Calculations on Au2 Mg1 Pb1 S4 (space group I-4) with r2SCAN with spin-orbit coupling yield an E_inv (r2SCAN, negative for inverted bands) of -0.29 eV.

With r2SCAN with spin-orbit coupling, we obtain for P1 Pb1 (space group P-6m2) an E_inv (r2SCAN, negative for inverted bands) of 0.48 eV.

With r2SCAN with spin-orbit coupling, we obtain for Bi2 I2 Sn1 (space group R-3m) an E_inv (r2SCAN, negative for inverted bands) of -0.78 eV.

Calculations on LiCdAs (space group P4/nmm) with r2SCAN with spin-orbit coupling yield an E_inv (r2SCAN, negative for inverted bands) of 0.42 eV.

With r2SCAN with spin-orbit coupling, we obtain for I2 Lu2 Si1 (space group R-3m) an E_inv (r2SCAN, negative for inverted bands) of 0.68 eV.

Calculations on Ag1 Bi1 Sr1 (space group P6_3/mmc) with r2SCAN with spin-orbit coupling yield an E_inv (r2SCAN, negative for inverted bands) of -0.89 eV.

With r2SCAN with spin-orbit coupling, we obtain for Bi4 Hg1 P2 (space group C2/m) an E_inv (r2SCAN, negative for inverted bands) of -0.40 eV.